Within r2SCAN+rVV10, NaInGa2I4 [P2/m] is found to have an In 5s orbital occupancy per atom of 1.9, an occupied In 5s band center relative to the valence band maximum of -3.58 eV, an In 5p orbital occupancy per atom of 1.1, a Ga 4s orbital occupancy per atom of 2.0, an occupied Ga 4s band center relative to the valence band maximum of -4.59 eV and a Ga 4p orbital occupancy per atom of 1.1.

Within r2SCAN-L, Mg2 Sc1 Zn1 (1 1 0) [#99] (17.8 Å film) is found to have an electronic density of states near the Fermi level (within about 0.2 eV) of 0.715 states/eV per atom.

Ir7 Ni1 Ta4 [#12] was studied in HSE, where its wavenumber of the lowest-lying optical phonon at the Brillouin zone centre (negative if imaginary) equals 59.18 1/cm.

Co3 Cu2 Ni3 [#31] (+0.75% shear strain between [010] and [100]) was studied in GGA-PBEsol, where its avg. NN distance rNN equals 2.433 Å, its shortest bond length from Ni to its first coordination sphere equals 2.426 Å and its longest Ni bond length in the first coordination shell equals 2.502 Å.

The O self-interstitial (O_i) in calcium gallate [#33] was studied in r2SCAN with HSE06 band edges, where its (2+/1+) thermodynamic transition level above the valence band edge equals 0.44 eV, its (2+/1+) thermodynamic transition level below the conduction band edge equals 4.43 eV, its (1+/0) thermodynamic transition level above the valence band edge equals 1.08 eV, its (1+/0) thermodynamic transition level below the conduction band edge equals 3.79 eV, its (0/1-) thermodynamic transition level above the valence band edge equals 2.77 eV and its (0/1-) thermodynamic transition level below the conduction band edge equals 2.10 eV.

Within r²SCAN, V2InC [R-3m] is found to have a formation energy per atom of -0.40 eV per atom.

Within r²SCAN, ZrPt5As [P4/mmm] is found to have a bare intraband plasma frequency ħω_p of 2.67 eV, a minimum unscreened plasma energy over polarizations of 2.33 eV, a lowest volume plasmon energy Ep of 20.97 eV, a solar absorptance of an opaque sample of 44 %, a light transmittance τv of a 10 nm layer of 13 % and a width of the hyperbolic region of 0.00 eV.

Ag1 Cu5 Ru2 [#156] was studied in r²SCAN, where its spectral reflectance at 589 nm equals 67.60 %, its n at 589 nm equals 2.462, its absorption index k at 589 nm equals 4.291, its n at 193 nm equals 1.061 and its absorption index k at 193 nm equals 1.957.

Within r²SCAN, Al1 In2 Sr2 [#12] (remark: metallic, and in good metals electrons carry most of the heat) is found to have a K/μ of 1.52, a longitudinal wave speed cL of 3.87 km s⁻¹, a transverse wave speed cT of 2.29 km s⁻¹, a Debye-averaged speed of sound of 2.53 km s⁻¹, a Debye temperature of 241 K and a lower limit of lattice thermal conductivity of 0.48 W/(m·K).

Within r²SCAN, In2 Sn1 [#166] is found to have an Im ε_inter at ħω = 3 eV of 5.5 and an Im ε_inter at ħω = 5 eV of 1.6.

Au8 Cu4 Sr1 [#139] was studied in r²SCAN, where its formation energy per atom equals -0.24 eV per atom.

Cu1 Sn1 Y2 [#38] was studied in r²SCAN, where its orbital-resolved DOS at EF for Y 4d (eV⁻¹ per Y atom) equals 0.73, its orbital-resolved DOS at EF for Cu 3d (eV⁻¹ per Cu atom) equals 0.085, its orbital-resolved DOS at EF for Sn 5s (eV⁻¹ per Sn atom) equals 0.008 and its orbital-resolved DOS at EF for Sn 5p (eV⁻¹ per Sn atom) equals 0.13.

Sc3InB4 [Pmmm] was studied in r²SCAN, where its elastic stiffness C11 equals 376 GPa, its elastic stiffness C12 equals 54.2 GPa, its elastic stiffness C13 equals 68.1 GPa, its elastic stiffness C22 equals 253 GPa, its elastic stiffness C23 equals 99.5 GPa and its elastic stiffness C33 equals 160 GPa.

Within HSE06 + SOC, holes in Cd4 S6 Si1 [#9] is found to have a thermopower at 900 K for a doping level of 1e+18 cm⁻³ of 772 uV/K, a thermopower at 900 K for a doping level of 1e+19 cm⁻³ of 573 uV/K, a thermopower at 900 K for a doping level of 1e+20 cm⁻³ of 376 uV/K and a thermopower at 900 K for a doping level of 1e+21 cm⁻³ of 189 uV/K.

Ca1 O10 S6 Sb10 [#15] was studied in r2SCAN with HSE06 band edges (remark: The perfect crystal gains by a distortion that a defect or a carrier set off in another calculation, so it is probably unstable at 0 K, and these numbers are for the undistorted form), where its n-type pinning energy below the conduction band minimum equals 0.76 eV.

Ba1 Cu2 F2 S2 Sr1 [#99] was studied in r²SCAN, where its elastic stiffness C11 equals 127 GPa, its elastic stiffness C12 equals 33.6 GPa, its elastic stiffness C13 equals 52.6 GPa, its elastic stiffness C33 equals 99.8 GPa, its elastic stiffness C44 equals 39.3 GPa and its elastic stiffness C66 equals 22.8 GPa.

Within r2SCAN+rVV10, Be1 Te4 Zn3 [#215] is found to have a crystal density of 5.56 g/cm^3, an energy above the convex hull of competing phases of 11 meV per atom and a cohesive energy per atom of 2.86 eV per atom.

N1 Pt1 Zr3 [#63] was studied in HISS, where its calculated energy gap equals 0.00 eV.

Within a model fitted to full electron-phonon transport (PBEsol, on bands fitted to HSE06's), Cd1 O4 Sc2 [#227] is found to have a maximum n-type power factor (direction-averaged, from a model fitted to full matrix elements) of 5.0 μW/(cm K²).

Holes in Al4 Ba1 O12 Sb2 [#87] was studied in HSE06 + SOC, where its maximum PF/τ at 300 K equals 5.4 ×10¹⁰ W/(m K² s), its maximum PF/τ at 600 K equals 9.3 ×10¹⁰ W/(m K² s) and its maximum PF/τ at 900 K equals 11 ×10¹⁰ W/(m K² s).

Within r²SCAN, Ta12C11As2 [P-3m1] is found to have a magnetic moment per atom of 0.00 μB per atom.

Within r²SCAN, Ti5NbCo4 [P4/mmm] is found to have a reflectivity for light of wavelength 450 nm of 54 %, a reflectivity for light of wavelength 550 nm of 50 %, a reflectivity for light of wavelength 633 nm of 50 % and a reflectivity for light of wavelength 650 nm of 51 %.

Within r²SCAN, a neutral vacant Sn site (Va_Sn) in Ir1 Sn4 [#12] (30-atom cell) is found to have an electronic density of states near the Fermi level (within about 0.4 eV) of 0.389 states/eV per atom.

Mg1 O3 Sn2 [#12] was studied in SCAN, where its median optical transition energy equals 5.035 eV.